VZrC2 (P6_3/mmc) / MACE-MPA-0 (machine-learned potential) (remark: doubtful: it relaxed to a cell whose proportions differ from the given one's by over 8%) / unit-cell volume (8 atoms): 86.52 Å³ / volume per atom: 10.81 Å³
V17Er2B3 (R-3m) / DFT (PBE) / unit-cell volume (hexagonal axes): 959.0 Å³ / number of atoms in the cell: 66 / volume per atom: 14.53 Å³
PdPt7 (Fm-3m) / EAM (force field) / unit-cell volume (32 atoms): 479.5 Å³ / volume per atom: 14.98 Å³
BiNbBaO6 (P312) / DFT (PBEsol) / unit-cell volume: 147.7 Å³ / number of formula units Z: 1 / volume per atom: 16.41 Å³
ScMnCdHoO6 (P-1) / r2SCAN+U / unit-cell volume: 224.6 Å³ / number of formula units Z: 2
Ti6C (Cmmm) / PBEsol+U / unit-cell volume (14 atoms): 223.2 Å³
NiPdFe (C2/m) / HISS / unit-cell volume: 165.5 Å³ / number of atoms in the cell: 12
CuPdSe2 (Pmna) / DFT (r2SCAN) / unit-cell volume: 171.1 Å³ / number of atoms in the cell: 8
CoZnO3 (R-3) / DFT (PBEsol) / unit-cell volume (hexagonal axes): 279.2 Å³ / number of formula units Z: 6
CdAsO2Cl (P21/m) / r2SCAN+D4 / unit-cell volume: 166.9 Å³ / number of formula units Z: 2
stannite SnCdAg2S4 / DFT (r2SCAN) / unit-cell volume (Z = 2): 393.0 Å³
Gd2Zn6Ge3 (P-62m) / PBE+U / unit-cell volume: 204.4 Å³ / number of formula units Z: 1 / volume per atom: 18.58 Å³
NiAs (Cmc2_1) / DFT (PBEsol) / unit-cell volume: 332.7 Å³ / number of formula units Z: 12 / volume per atom: 13.86 Å³
Ga3IrY2 (Cm) / DFT (PBEsol) / unit-cell volume: 230.4 Å³ / number of atoms in the cell: 12 / volume per atom: 19.20 Å³
NbTaY3La3O14 (P1) / SevenNet-0 (machine-learned potential) / unit-cell volume: 317.1 Å³ / number of atoms in the cell: 22
SnO2 (C2) / rigid-ion Morse (force field) / unit-cell volume: 766.2 Å³ / number of formula units Z: 8
Ni3Ru3GeSi5 (P4mm) / PET-OMat-S (machine-learned potential) / unit-cell volume: 153.0 Å³ / number of formula units Z: 1 / volume per atom: 12.75 Å³
AuLaSb (P6_3/mmc) / DFT (r2SCAN) / unit-cell volume (Z = 4): 325.4 Å³ / volume per atom: 27.12 Å³
Mg3Si2B14 (Pm) / r2SCAN+rVV10 / unit-cell volume (Z = 1): 196.3 Å³
CoAg3Zn4 (P4/mmm) / DFT (PBEsol) / unit-cell volume: 113.5 Å³ / number of atoms in the cell: 8
SnTi2PbO6 (P4/mmm) / DFT (PBEsol) / unit-cell volume (Z = 1): 119.5 Å³
HfCuSi (P4/nmm) / DFT (r2SCAN) / unit-cell volume: 90.72 Å³ / number of atoms in the cell: 6
Pt2IrRh3 (P4/mmm) / DFT (r2SCAN) / unit-cell volume (Z = 1): 86.10 Å³
WTiAg2O6 (R3) / DFT (PBEsol) / unit-cell volume (hexagonal axes, 30 atoms): 378.2 Å³
Ag9Ge2O8(NO3) (P1) / DFT (r2SCAN) / unit-cell volume (23 atoms): 331.7 Å³
SnCr2C (R3m) / HISS (remark: doubtful) / unit-cell volume (hexagonal axes, 12 atoms): 179.7 Å³
SnCuSm (P6_3/mmc) / DFT (r2SCAN) / unit-cell volume: 137.1 Å³ / number of atoms in the cell: 6 / volume per atom: 22.85 Å³
Ag4SbS5 (I4/m) / DFT (r2SCAN) / unit-cell volume: 386.2 Å³ / number of atoms in the cell: 20
UB2O6 (C2/c) / r2SCAN+U / unit-cell volume (Z = 4): 471.2 Å³
ReCs3O4 (Imm2) / DFT (PBEsol) / unit-cell volume: 388.5 Å³ / number of formula units Z: 2
Ag4PbMg13In2Te20 (P1) / r2SCAN+rVV10 / unit-cell volume (Z = 1): 1324 Å³
MgPSe3 (R-3) / r2SCAN+D3(BJ) / unit-cell volume (hexagonal axes): 711.0 Å³ / number of atoms in the cell: 30 / volume per atom: 23.70 Å³